[HSE06 hybrid DFT] Sr2GaSnS5 in Cmc21: computed band gap = 0.00 eV
[r2SCAN meta-GGA] LiIrAg2H6 in P-3m1: computed band gap = 1.72 eV